First-principles data

Q: What does r2SCAN+U+rVV10 give for Na2MnSnI6 (space group R3)?
A: The E_above_hull is 46 meV/atom, the mass density is 4.48 g/cc and the ΔHf (incl. SOC) is -0.937 eV per atom.

Q: What does r2SCAN, from the Fermi surface give for Hf3ZrN4 (space group R-3m)?
A: The ⟨ωp⟩ is 8.00 eV.

Q: What does r2SCAN meta-GGA give for a defect pair of Te on the P site and S on the P site in zinc-blende GaP?
A: The pair binding energy for (S_P-Te_P)^{2+} from S_P^{1+} + Te_P^{1+} (energy released on pairing) is -0.32 eV.

Task: estimate the HSE06 hybrid DFT result for a random substitutional alloy of YVxAl1−xO3 (x = 0.625) (space group Pnma, No. 62).
Answer: theoretical Eg 2.47 eV

Q: What does r2SCAN meta-GGA give for BaPtCuGa5 (space group Imm2, No. 44)?
A: The resistivity–mean free path product along the worst axis is 20.6 ×10⁻¹⁶ Ω m².

Q: What does PBEsol+DMFT give for LaRuBiO6 (space group P312, No. 149)?
A: The largest long-lived d-shell local moment in the paramagnetic state is 1.515 μ_B and the largest instantaneous d-shell magnetic moment is 2.098 μ_B.

Q: What does r2SCAN+U+rVV10 give for Fe2ZrI8 (space group C2/m, No. 12)?
A: The average electron effective mass is 19.00 m_e.

Q: What does r2SCAN+U give for NaAgFeF6 (space group P42nm, No. 102)?
A: The mean atomic volume is 13.3 Å³/atom.

Task: estimate the r2SCAN shifted to the HSE06 gap result for KHSeO3 (space group P-1, No. 2).
Answer: static index of refraction (electronic only) 1.71, high-frequency dielectric constant ε∞ 2.92, 589 nm refractive index 1.73, birefringence Δn at long wavelengths 0.121, Δn(589 nm) 0.131 and constringence 42

Q: What does r2SCAN meta-GGA give for CuH4P2O6 (space group P21/c)?
A: The energy separation to the next valence band of the same spin is 0.00 eV.

Task: estimate the PET-OMat-S (machine-learned potential) result for a ScRhGe(010) slab (space group Pnma, No. 62) (8.2 Å thin film).
Answer: E_surf 1.62 J/m2

Task: estimate the r2SCAN+U shifted to the HSE06 gap result for NiPtTeO6 (space group P42nm).
Answer: ordinary-ray index of refraction at a wavelength of 589 nm 2.42 and refractive index for 589 nm light polarised parallel to the c-axis 2.65

Q: What does r2SCAN meta-GGA give for LaNiAg (space group Cmcm, No. 63)?
A: The formation energy is -0.27 eV per atom.

Q: What does r2SCAN meta-GGA give for the (010) surface of Sc2Ti3Si4 (space group Pnma) (slab: large)?
A: The ΔE_H* (r2SCAN) is -0.78 eV.

Q: What does DFT (PBEsol) give for Ag2LiSbSe4 (space group I-42m)?
A: The mean atomic volume is 26.4 Å³/atom.

Task: estimate the DFT (PBEsol) result for CuV2O6 (space group Amm2).
Answer: lowest zone-centre optic mode frequency (negative when imaginary) 11.01 cm⁻¹

Task: estimate the DFT-LDA result for BaNd2ZnO5 (space group I4/mcm, No. 140).
Answer: formation energy -3.09 eV per atom

Q: What does r2SCAN+U shifted to the HSE06 gap give for Cs2GaVF6 (space group R-3m)?
A: The static index of refraction (electronic only) is 1.62, the high-frequency dielectric constant ε∞ is 2.64, the 589 nm refractive index is 1.64, the constringence is 45, the energy at which direct absorption first reaches 1 per micrometre is 5.35 eV and the theoretical offset of the absorption onset above the band gap is 1.68 eV.

Q: What does r2SCAN meta-GGA give for La2YAgS5 (space group Cmc21, No. 36)?
A: The theoretical Eg is 0.53 eV.

Task: estimate the r2SCAN with spin–orbit coupling result for electron transport in ordered Mg0.75Cd0.25Se (space group P-43m, No. 215).
Answer: Seebeck coefficient (1e+18 cm⁻³ doping, 900 K) -432 uV/K, Seebeck coefficient (1e+19 cm⁻³ doping, 900 K) -240 uV/K and Seebeck coefficient (1e+20 cm⁻³ doping, 900 K) -88 uV/K

Q: What does r2SCAN+rVV10 shifted to the HSE06 gap give for Sr4SbAsO (space group I4mm, No. 107)?
A: The theoretical offset of the absorption onset above the band gap is 0.07 eV, the energy at which direct absorption first reaches 10 per micrometre is 2.64 eV, the coefficient of direct absorption for 589 nm light is 4.7 per μm and the ideal solar cell efficiency for a 0.5 μm thick absorber with direct absorption only is 25.2 %.

Q: What does r2SCAN meta-GGA give for La3InSn4 (space group Fmm2)?
A: The N(EF) is 0.17 per eV per atom.

Task: estimate the r2SCAN meta-GGA result for HgTe6 (space group C2, No. 5) (temperature: 300, carriers: electrons, doping: 19).
Answer: AMSET electron mobility along the second-best axis at 300 K 85 cm² V⁻¹ s⁻¹, ratio of POP to total scattering rate for electrons in the pristine crystal at T = 300 K 82 %, 1/τ_POP (electrons, pure crystal, 300 K) 34.9 per ps, AMSET carrier mobility at an n-type doping level of 10¹⁹ cm⁻³ and T = 300 K 74 cm² V⁻¹ s⁻¹, electrical conductivity at an electron concentration of 10¹⁹ cm⁻³ and 300 K (AMSET) 118 S/cm and maximum n-type power factor along the best axis at 300 K (AMSET) 54.6 μW/(cm K²)

Q: What does the Bethe-Salpeter equation (on r2SCAN's bands) give for CuGaCOCl4 (space group P-1)?
A: The Bethe-Salpeter binding energy Eb of the first singlet exciton is 2.903 eV, the singlet–triplet energy gap ΔEST is 474.3 meV, the lowest bright exciton oscillator strength for optimally polarised light is 1.0 per nm³, the first bright exciton's total oscillator strength is 0.34 per nm³, the energy spacing from the lowest singlet exciton (S1) to the first nondark one is 0.000 meV and the energy of the first bright exciton relative to the lowest singlet exciton is 0.000 meV.